Computed values

We ran r2SCAN on SnAu₃P₇ in P2₁/m, #11 and found that its K0 is 94 GPa. When AlTaTi₂C₂ in P-3m1, #164 is calculated with HSE06, the K0 is 195 GPa. We ran r2SCAN on Ca₄LiB₃N₆ in Im-3m, #229 and found that its K0 is 92 GPa. We ran r2SCAN on Pd₃CuF₉ in Cc, #9 and found that its K0 is 29 GPa. We ran SevenNet-0 (machine-learned potential) on Al₅PSb₄ in I-4, #82 and found that its K0 is 56 GPa. When Pd4AgHg2 in Immm is calculated with PBEsol, the K0 is 157 GPa. When Ga₃Ir₂Rh in P4/mmm, #123 is calculated with r2SCAN, the K0 is 234 GPa. When Cu₃Hg₂Ti in P-3m1, #164 is calculated with PET-OMat-S (machine-learned potential), the K0 is 98 GPa. When Mn₃TlRbTe₄ in Pbam, #55 is calculated with r²SCAN+rVV10, the K0 is 24 GPa. When Ga₂Co₂₁B₆ in Fm-3m, #225 is calculated with r2SCAN, the K0 is 238 GPa. We ran r2SCAN on fergusonite NbLaO₄ and found that its K0 is 103 GPa. As measured, it has a bulk modulus of 111 GPa. When MgBi₄O₈ in P1, #1 is calculated with r2SCAN, the K0 is 69 GPa. We ran r2SCAN on ThP2O7 in P21 and found that its K0 is 42 GPa. When CuPtPdTi in I-4m2, #119 is calculated with r2SCAN, the K0 is 206 GPa. We ran r²SCAN+rVV10 on CdMgCaTe₃ in Cc, #9 and found that its K0 is 35 GPa. We ran r2SCAN on Ni2Pt3Cu3 in Immm and found that its K0 is 209 GPa. We ran PET-MAD-S 1.6 (machine-learned potential) on ZrSc₂In in P4/mmm, #123 and found that its K0 is 63 GPa. We ran r2SCAN on PdRhMo in I4mm, #107 and found that its K0 is 235 GPa. We ran PET-OMat-S (machine-learned potential) on InGa4N5 in R3m and found that its K0 is 151 GPa. We ran PBEsol on Cu₄RuTi in F-43m, #216 and found that its K0 is 195 GPa. We ran HSE06 on Ti3MoCo2Cu2 in P4mm and found that its K0 is 180 GPa. We ran r2SCAN on AgPd₂ in I4/mmm, #139 and found that its K0 is 154 GPa. When C₁₃H₁₆N₂S in P-1, #2 is calculated with r²SCAN+rVV10, the K0 is 11 GPa. We ran r2SCAN on Th2Au in I4/mcm and found that its K0 is 84 GPa. When FeWTa₂ in Fm-3m, #225 is calculated with r2SCAN, the K0 is 219 GPa. We ran r²SCAN+rVV10 on CaCl₂ in Pbcn, #60 and found that its K0 is 34 GPa. We ran r2SCAN on Cr₆SrGe₆ in Amm2, #38 and found that its K0 is 80 GPa. We ran r2SCAN on In₄AuY₅ in P4/mmm, #123 and found that its K0 is 66 GPa. We ran r²SCAN+rVV10 on LiCSO₃F₃ in P2₁/c, #14 and found that its K0 is 18 GPa. When BiPtSbO6 in P-31c is calculated with r2SCAN, the K0 is 154 GPa. We ran PBEsol on Sn₂ZrO₆ in P-31m, #162 and found that its K0 is 193 GPa. We ran r²SCAN+U on CdMn3Ti2O8 in Imm2 and found that its K0 is 150 GPa.